DFT results

Formula	Symmetry	Case	Method	Remark	Result
cubic GeNb6Sb	Pm-3, no. 200	-	OFR2	-	V/N 17.5 Å^3/atom
junction between Zn0.5625Mg0.4375S0.6875Se0.3125 and Ge0.875Sn0.125, pseudomorphic on In0.5Al0.5P(110)	-	-	HSE06 + spin-orbit coupling	-	valence-band offset (first layer minus the second layer) -2.53 eV; calculated band gap Eg of the first layer 3.13 eV; calculated band gap Eg of the second layer 0.320 eV
monoclinic CClLaN2	P21/m, no. 11	V_{N} defect, site multiplicity 2, Wyckoff letter e, coordinates 0.57 0.25 0.84	r²SCAN with HSE06 band edges	-	ZPL position for hole capture by a center of charge -3 3.44 eV; relaxation energy for hole capture in charge state -3 0.78 eV; average phonon energy ⟨ħω⟩ for hole trapping at a defect of charge -3 79 meV; classical barrier for nonradiative hole capture in charge state -3 2.29 eV; photoluminescence peak energy for radiative recombination of a valence-band hole with the defect in charge state -3 2.67 eV; photoluminescence linewidth at 300 K for recombination of a valence-band hole with the defect in charge state -3 0.61 eV
orthorhombic B2HoRu	Pnma, no. 62	-	DFT (r2SCAN)	-	C11 337 GPa; C12 87.0 GPa; C13 130 GPa; C22 391 GPa; C23 144 GPa; C33 340 GPa
monoclinic RhSb2	P21/c, no. 14	uniaxial strain ∥ [100]: -2.4%	PET-MAD-S 1.6 (machine-learned potential)	-	strain energy 5.994 meV per atom; applied uniaxial stress (σ > 0 for tension) -3.517 GPa
orthorhombic CaMgPb	Pnma, no. 62	-	DFT (r2SCAN)	metallic, and in good metals electrons carry most of the heat	K/G 1.30; P-wave velocity VP 3.91 km/s; shear-wave speed cs 2.41 km/s; Debye sound velocity vD 2.66 km/s; Debye temperature (ΘD) 261 K; minimum lattice thermal conductivity κ_min 0.53 W/mK
trigonal SSeSnZn	P3m1, no. 156	ε_biax = +1% in the (0001) plane	hybrid DFT (HSE06)	-	electron band mass 0.51 m_0
Ba2ZnS3	Pnma	at 300 K	r²SCAN+rVV10	-	upper cut-off frequency enclosing 50% of the integrated spectral thermal conductivity κ(ω) for 100 nm grains 49 1/cm; upper cut-off frequency enclosing 90% of the integrated spectral thermal conductivity κ(ω) for 100 nm grains 106 1/cm